Within r2SCAN meta-GGA, the yttrium indium silicide Y2InSi2 (Pbam) is found to have a V/N of 22.0 Å³ per atom.

C7H5KO5S (P-1) was studied in HSE06 hybrid DFT, where its optical permittivity ε_opt equals 2.65, its RI equals 1.63, its birefringence Δn equals 0.305, its sub-bandgap reflectance equals 0.057 and its αe equals 17.5 Å³ per formula unit.

Within r2SCAN meta-GGA, Sc6Au5Ga intermetallic (Cmmm) (remark: metallic, and in good metals electrons carry most of the heat) is found to have a B/G of 2.89, a vl of 4.11 km s⁻¹, a shear wave velocity of 2.00 km s⁻¹, a mean sound velocity vm of 2.25 km s⁻¹, a Debye temperature (ΘD) of 249 K and a κ_min of 0.63 W/m-K.

Within r2SCAN+rVV10, the gallium telluride Ga2Te3 (Imm2) is found to have a density-of-states mass of conduction electrons of 0.77 m_0, an electron effective density of states (Nc) at 300 K of 1.7e+19 cm^-3, an energy distance from the lowest conduction band to the next of 0.08 eV, a hole effective mass mp* of 0.59 m_0, a hole density-of-states effective mass of 1.1 m_0 and a hole effective density of states (Nv) at 300 K of 2.7e+19 cm^-3. Experiment gives Ga2Te3 (α, cubic, F-43m) a hole mass of 0.23 m_e.

Interstitial H in Li4TaNb3O12 (R3) was studied in HSE06 hybrid DFT, where its (1+/0) charge transition level above the VBM equals 4.27 eV, its (1+/0) charge transition level below the CBM equals 0.83 eV, its (0/1−) charge transition level above the VBM equals 4.75 eV and its (0/1−) charge transition level below the CBM equals 0.35 eV.

GaAlPSb (Pmc2_1) was studied in DFT-LDA, where its lowest zone-center optical phonon frequency (negative if imaginary) equals 52.54 cm-1.

Ta4C3N (Pm-3m) was studied in r2SCAN meta-GGA, where its ρ equals 14.63 g/cm^3, its ΔE vs. competing phases equals 81 meV/atom, its cohesive energy equals 8.21 eV atom⁻¹ and its D(EF) equals 0.33 per eV per atom.

Within r2SCAN+rVV10, KLi3Ca4Cl12 (Im-3) is found to have a principal component of the electric field gradient at the potassium site of 0.00 ×10²¹ V/m², a principal component of the electric field gradient at the lithium site of 0.21 ×10²¹ V/m², an EFG asymmetry parameter η at the Li site of 0.11, a magnitude of CQ(Li) of 0.201 MHz, a highest Li NQR frequency of 0.101 MHz and a principal component of the electric field gradient at the calcium site of 0.33 ×10²¹ V/m².

Within r2SCAN meta-GGA, the ytterbium rhodium arsenide Yb4Rh7As6 (Im-3m) is found to have a nearest-neighbour bond length d(Rh–As) of 2.56 Å and a nearest-neighbour bond length d(Yb–Rh) of 2.94 Å.

Within r2SCAN+rVV10, Cs5Au2HCl (Cmcm) is found to have a n(Cl 3p) per atom summed over filled states of 5.8 and a mean energy of the filled chlorine 3p states measured from the Fermi level of -5.31 eV.

A neutral P vacancy in La6SnP2Se3 (P-1) (36-atom cell, from the pure elements) was studied in GGA-PBEsol, where its E_f equals 3.94 eV.

Within SevenNet-0 (machine-learned potential), Pt5Ni3 (R-3m) is found to have a V/N of 14.0 Å³ per atom.

MgAu2 intermetallic (C2/m) was studied in r2SCAN meta-GGA, where its n(Au 5d) per atom summed over filled states equals 9.8 and its mean energy of the filled gold 5d states measured from the Fermi level equals -4.85 eV.

Within r2SCAN+rVV10, the gold indium bismuth antimonide Au4InBi2Sb (I4/mmm) is found to have a bulk modulus B of 86 GPa.

Gd2MgO2Se2 (P42/nmc) was studied in r2SCAN meta-GGA, where its energy above the ground-state hull equals 29 meV/atom, its cohesive energy equals 5.70 eV atom⁻¹ and its ρ equals 6.30 g/cm^3.

Within r2SCAN meta-GGA, MnAl3 (P63/mmc) is found to have a net magnetization of 0.64 μ_B/atom.

Within r2SCAN+U, the (0001) surface of lanthanum magnesium vanadium oxide La2MgVO6 (R-3) (top layer a half layer of Mg, then LaO3) is found to have a m_loc of the uppermost V sites of 0.73 μB.

Hf2(PO4)2(SO4) (Cc) was studied in r2SCAN meta-GGA (remark: signs depend on the cell's orientation), where its ionic contribution to the Pockels coefficient r11 equals 0.78 pm/V, its ionic contribution to the Pockels coefficient r62 equals 0.32 pm/V, its ionic contribution to the Pockels coefficient r23 equals -0.12 pm/V, its ionic contribution to the Pockels coefficient r51 equals 0.09 pm/V, its ionic contribution to the Pockels coefficient r53 equals 0.33 pm/V and its ionic contribution to the Pockels coefficient r13 equals -0.01 pm/V.

PaOI2 (R3m) (T = 300 K) was studied in r2SCAN+rVV10, where its κph equals 6.7 W/m-K, its κ_lat without phonon-isotope scattering equals 6.7 W/m-K, its lattice contribution to the thermal conductivity with 100 nm grains equals 4.6 W/m-K, its lattice contribution to the thermal diffusivity equals 4.7 mm²/s, its CV per unit volume equals 1.43 MJ/(m³ K) and its anharmonic linewidth/frequency (heat-capacity-weighted, %) equals 0.80.

Within r2SCAN meta-GGA, the (101) surface of BiGa2S4 (P4/nnc) (ending in half a plane of S over half a plane of Ga, half a plane of S, S, Ga, S and Bi, from the bulk band edges) is found to have a surface ionization potential of 6.58 eV.

Within HSE06 hybrid DFT, Sr2AuAs (R-3m) is found to have a formation energy per atom of -0.97 eV atom⁻¹.

monoclinic VTe2(40-1) (C2/m) (top layer Te, then Te, V, Te and V) was studied in r2SCAN+rVV10, where its m_loc of the uppermost V sites equals 1.44 μB.

Within r2SCAN meta-GGA, the hafnium manganese arsenide HfMn2As2 (I4/mmm) (ε_biax = +1% in the (110) plane) is found to have a V/N of 14.9 Å³ per atom.

C14H14BrNO5 (P2_1) was studied in r2SCAN+rVV10, where its n(N 2p) per atom summed over filled states equals 1.9, its DOS-weighted average of E − E_VBM over occupied N 2p states equals -8.62 eV, its n(Br 4p) per atom summed over filled states equals 5.0 and its DOS-weighted average of E − E_VBM over occupied Br 4p states equals -2.50 eV.